Formula & Space group & Functional & Remark & Result \\
\hline
monoclinic Cr$_{3}$Se$_{4}$ & - & GGA-PBE & - & volume of the unit cell (14 atoms) 280.1 Å³; volume per atom 20.01 Å³ \\
CuTlSeS & P-4 & GGA-PBEsol & - & volume of the unit cell (Z = 4) 374.8 Å³; volume per atom 23.42 Å³ \\
CdPbSe$_{2}$ & P3m1, No. 156 & PET-OMat-S (machine-learned potential) & - & volume of the unit cell (4 atoms) 139.7 Å³ \\
carbon dioxide-III & - & HSE06+D3 & doubtful: two programs disagree under rVV10 & unit cell volume 182.1 Å³; number of atoms in the cell 12 \\
MnNi & P4/mmm & r2SCAN0 & - & unit cell volume 25.78 Å³; number of formula units Z 1; volume per atom 12.89 Å³ \\
Ge$_{5}$OSe$_{4}$ & C2, No. 5 & r2SCAN+rVV10 & - & volume of the conventional unit cell 1789 Å³; number of atoms in the cell 80 \\
Ir$_{2}$ScLa & Fm$\bar{3}$m, No. 225 & r2SCAN meta-GGA & - & cell volume V (16 atoms) 319.0 Å³ \\
SrBaSbCl & P4/mmm, No. 123 & GGA-PBEsol & - & unit cell volume 141.7 Å³; number of atoms in the cell 4 \\
CrV$_{3}$B$_{8}$ & P6/mmm, No. 191 & HSE06 hybrid DFT & - & unit-cell volume 93.03 Å³; number of atoms in the cell 12 \\
Ga$_{4}$SiGeS$_{2}$ & I$\bar{4}$, No. 82 & r2SCAN meta-GGA & - & unit cell volume 348.6 Å³; number of formula units Z 2 \\
Pd$_{2}$OsWTi$_{4}$ & P4/mmm, No. 123 & GGA-PBE & - & cell volume V (Z = 2) 250.2 Å³; volume per atom 15.64 Å³ \\
Y2Re3In & R-3m & revTPSS & - & cell volume (hexagonal axes) 345.8 Å³; number of atoms in the cell 18; volume per atom 19.21 Å³ \\
Ga$_{4}$InN$_{5}$ & R3m, No. 160 & GFN1-xTB (tight binding) & - & unit cell volume (hexagonal axes) 410.0 Å³; number of formula units Z 3 \\
Cs$_{2}$Al$_{2}$O$_{9}$P$_{2}$ & P$\bar{1}$, No. 2 & r2SCAN meta-GGA & - & volume of the unit cell 251.2 Å³; number of atoms in the cell 15 \\
CaAgAsO$_{4}$ & I$\bar{4}$, No. 82 & GGA-PBEsol & - & unit cell volume 240.8 Å³; number of formula units Z 2; volume per atom 17.20 Å³ \\
Rb3KCu4O4 & Imm2 & r2SCAN meta-GGA & - & volume of the conventional unit cell 552.1 Å³; number of formula units Z 2 \\
La2Pt3ZnSn4 & P-4m2 & SevenNet-l3i5 (machine-learned potential) & - & volume of the unit cell 233.0 Å³; number of formula units Z 1 \\
V$_{3}$HfO$_{8}$ & Immm, No. 71 & HSE06 hybrid DFT & - & unit cell volume 249.5 Å³; number of formula units Z 2; volume per atom 10.40 Å³ \\
Sn$_{5}$S$_{2}$Se$_{2}$Te & C2/m, No. 12 & r2SCAN meta-GGA & - & cell volume V 549.3 Å³; number of atoms in the cell 20 \\
GaZnAgTe$_{3}$ & I$\bar{4}$2d, No. 122 & r2SCAN+rVV10 & - & cell volume 1413 Å³; number of formula units Z 8 \\
PdZr$_{2}$Sb$_{3}$ & P$\bar{4}$m2, No. 115 & HISS & - & cell volume V 132.9 Å³; number of formula units Z 1 \\
VGa$_{4}$LiO$_{8}$ & C2/m, No. 12 & r2SCAN+U & - & conventional cell volume (28 atoms) 278.6 Å³ \\
cubic perovskite lanthanum titanium trioxide & - & r2SCAN meta-GGA & - & conventional cell volume (5 atoms) 60.94 Å³ \\
KRbS$_{5}$ & Cm, No. 8 & PET-OMat-S (machine-learned potential) & - & conventional cell volume (14 atoms) 476.0 Å³ \\
Pd$_{6}$P & P4/mmm, No. 123 & r2SCAN meta-GGA & - & unit cell volume 104.8 Å³; number of atoms in the cell 7; volume per atom 14.97 Å³ \\
aluminum orthoarsenate & I4$_{1}$md, No. 109 & HSE06 hybrid DFT & - & cell volume 213.6 Å³; number of atoms in the cell 24 \\
NaLiAg2HfS4 & P-42m & AM05 & - & cell volume V 220.1 Å³; number of formula units Z 1; volume per atom 24.46 Å³ \\
MnRb$_{2}$CsH$_{6}$ & Fm$\bar{3}$m, No. 225 & r2SCAN meta-GGA & - & unit cell volume (40 atoms) 706.4 Å³ \\
Co$_{6}$WTa & P$\bar{6}$m2, No. 187 & GGA-PBE & - & volume of the unit cell (8 atoms) 93.90 Å³ \\
oxovanadium(V) phosphate & P4/nmm, No. 129 & PBEsol+U+D3(BJ)-ATM & - & unit-cell volume 160.0 Å³; number of atoms in the cell 14 \\
MgSnSb2 & I-42d & HSE06 hybrid DFT & - & cell volume (16 atoms) 554.2 Å³; volume per atom 34.64 Å³ \\
Mg3BiClI2 & Pm & HSE06 hybrid DFT & - & cell volume V (Z = 1) 263.6 Å³ \\